Simulation summary

Ag4AuGa4 (I4/mmm, no. 139) by r²SCAN => ħω_p (intraband, unscreened) 6.44 eV, smallest principal value of unscreened ħω_p 5.99 eV, lowest plasmon excitation energy 10.42 eV, plasmonic quality factor −ε_1/ε_2 at 633 nm 1.1, absorptance averaged over the solar spectrum in the opaque limit 20 %, visible light transmittance of a 10 nm film 16 %
LaYCo2O6 (Pmc21, no. 26) by r²SCAN+U => hole effective mass along c 5.5 m_0, hole eff. mass (b direction) 7.7 m_0, hole effective mass along the a axis 9.4 m_0
Li2(OH)I (Pnma, no. 62), interstitial I by r²SCAN with HSE06 band edges => donor level (+1/0) above E_v 1.66 eV, donor level (+1/0) below E_c 3.79 eV, acceptor level (0/−1) above E_v 1.97 eV, acceptor level (0/−1) below E_c 3.48 eV
V2CrSi6 (C222) by BEEF-vdW => theoretical electronic band gap 0.0 eV
gamma-Zr(H2PO4)(PO4)·2H2O by r²SCAN and r²SCAN+rVV10 (remark: signs depend on the cell's orientation) => electro-optic coefficient r43 1.04 pm/V, electro-optic coefficient r22 -1.03 pm/V, electro-optic coefficient r52 -0.53 pm/V, electro-optic coefficient r32 0.37 pm/V, electro-optic coefficient r12 0.33 pm/V, electro-optic coefficient r61 0.27 pm/V
Pb3Hg2SSe4 (R3m, no. 160) by r²SCAN+SOC => E_f -0.3 eV/atom
MgCoP4O12 (C2/c, no. 15), at 300 K by r²SCAN+U => frequency below which phonons contribute 50% of κ_L 67 1/cm
In2UBr4Cl2 (C2/m, no. 12) by r²SCAN+U => magnitude of e²qQ/h at the Br site 52.3 MHz, max. NQR freq. (Br) 26.5 MHz, V_zz(Cl) 4.93 ×10²¹ V/m², quadrupole asymmetry parameter for chlorine 0.37, magnitude of e²qQ/h at the Cl site 9.74 MHz, max. NQR freq. (Cl) 4.98 MHz
La3BiO7 (Cmcm, no. 63), at 300 K by r²SCAN => κ_lat 3.4 W/(m K), phonon thermal conductivity of the isotopically pure crystal 3.4 W/(m K), κ_lat (grain size 100 nm) 2.3 W/(m K), phonon thermal diffusivity D_ph 1.5 mm²/s, volumetric heat capacity at constant volume 2.18 MJ/(m³ K), heat-capacity-weighted anharmonic linewidth-to-frequency ratio in percent 4.4
MnCu4C2S2 (P-1) by r²SCAN+rVV10 => largest local moment 4.20 Bohr magnetons, saturation magnetisation μ_0M_s 0.00 T, absolute spin polarisation at the Fermi level 0.00 %, energy change from FM to the most stable non-FM ordering -135 meV per magnetic atom
SnGe4C(0 1 0) (Cm, no. 8), 7.6 Å film by HSE (remark: doubtful: it includes the strain energy of another functional's geometry) => γ_surf 0.8 J m⁻²
Sr10Fe10O29 (Pmmm) by r²SCAN => total magnetic moment per atom 0.0 μB/atom
ZnBi2F12 (P-1), sheet, 1 layer by rVV10 => energy of cleavage 0.3 J m⁻²
ScNiPtZn (I-4m2, no. 119) by r²SCAN => imaginary dielectric function ε_2 (interband only) at 0.5 eV 14, imaginary dielectric function ε_2 (interband only) at 0.75 eV 26, imaginary dielectric function ε_2 (interband only) at 1 eV 43, imaginary dielectric function ε_2 (interband only) at 1.25 eV 35, imaginary dielectric function ε_2 (interband only) at 1.5 eV 26, imaginary dielectric function ε_2 (interband only) at 2 eV 21
CsLiPbSe2 (C2/m, no. 12) by r²SCAN+rVV10 => electron DOS effective mass 0.59 m_0, effective density of states in the conduction band at room temperature 1.1e+19 per cm³, energy of the next conduction band above the lowest one 0.63 eV, hole effective mass 2.1 m_0, hole DOS effective mass 5.6 m_0, N_V (300 K) 3.3e+20 per cm³
SrBiAuTe3 (P21/m, no. 11) by r²SCAN+rVV10 => energy above hull (E_hull) 73 meV/atom, cohesion energy 3.37 eV/atom, D_calc 7.58 g/cm3, SOC-corrected formation energy -0.685 eV/atom
Cu2HgSiTe2S2 (C2, no. 5) by r²SCAN shifted to the HSE06 gap => n_∞ 3.08, high-frequency relative permittivity 9.48, refractive index n (λ = 589 nm) 3.46, Δn (long-wavelength limit) 0.082, optical anisotropy Δn (589 nm) 0.083, direct absorption edge (α = 1 μm⁻¹) 1.12 eV
AgAlTeS (Cc) by r²SCAN+rVV10 => E_f -0.6 eV/atom
ferrous hydrazinium sulfate (P-1, no. 2) by r²SCAN+U+rVV10 => total magnetic moment per atom 0.0 μB/atom
SrBi2O4 (C2/m, no. 12), -1% uniaxial strain along [001] by rVV10 (remark: without LO-TO splitting) => highest phonon wavenumber at q = 0 (without LO–TO splitting) 627 1/cm
In3BN4 (P-43m) by r²SCAN => V/N 13 Å³ per atom
Ni6ZnGe (P-6m2) by r²SCAN => rigidity modulus 78.5 GPa, Young's modulus 208 GPa, ν 0.33, D_calc 9.22 g/cm3, K 201 GPa, universal anisotropy index A^U 0.27
Zn2SiO4 (Pbam) by PET-MAD-S 1.6+D3(BJ) (machine-learned potential) => bulk modulus K 189 GPa
Hg3ZnSe2Te2 (R3m, no. 160) by Stillinger-Weber (force field) => bulk modulus K 48 GPa
SrPd2In4 (Pnma, no. 62) by r²SCAN => worst-axis resistivity scaling figure of merit ρ_0 × λ 36.4 ×10⁻¹⁶ Ω m²
La4CoBi2 (I4/mmm) by r²SCAN+rVV10 => stiffness matrix element C11 96.0 GPa, stiffness matrix element C12 35.2 GPa, stiffness matrix element C13 36.1 GPa, stiffness matrix element C33 96.1 GPa, stiffness matrix element C44 22.9 GPa, stiffness matrix element C66 37.6 GPa
tetragonal AlGaAs2(001) [zincblende (100)] grown on orthorhombic RuP2(101) by r²SCAN+rVV10 => work of separation (WoS) 1.76 J m⁻², shortest interatomic distance across the interface 2.28 Å, interface dipole Δ -0.52 eV
tin sesquiselenide (Pnma, no. 62) by r²SCAN+rVV10 => E_f -0.5 eV/atom
ZrRh3Si2 (C2/m) by r²SCAN => bare plasma frequency ω_pl 2.62 eV, root-mean-square Fermi velocity 2.85 ×10⁵ m/s, ρ_0λ product 22.2 ×10⁻¹⁶ Ω m², minimum plasma energy ħω_p 1.80 eV, ω_p,max 3.04 eV, figure of merit ρλ along the optimal transport axis 16.7 ×10⁻¹⁶ Ω m²
Ga2PSb (R3m) by BEEF-vdW => minimum optical phonon frequency ω_min at the Γ point (imaginary modes negative) 38.47 1/cm
NaPu(CO3)2 (Pmc21) by r²SCAN => N_V (300 K) 8.1e+20 per cm³, VB1–VB2 splitting in the spin channel of the VBM 0.00 eV, absolute VBM↑–VBM↓ separation 0.21 eV
GaAlAsSb (Pmm2, no. 25), neutral Sb vacancy (next to 2 Al and 4 Ga), 24-atom cell by r²SCAN => density of electronic states g(E) within roughly 0.4 eV on either side of the Fermi level 0.369 states/eV per atom